Computed values

PuTi₂O₆ (C2/m, No. 12) | r2SCAN+U | mean atoms-in-molecules (AIM) basin volume for Pu 15.8 Å3 | mean atoms-in-molecules (AIM) basin volume for Ti 6.9 Å3 | mean atoms-in-molecules (AIM) basin volume for O 13.7 Å3